We ran DFT (r2SCAN) on monoclinic HoNaP2O7 [P2_1/c] and found that its specific isochoric heat capacity c_v at T = 298 K is 0.508 J g⁻¹ K⁻¹.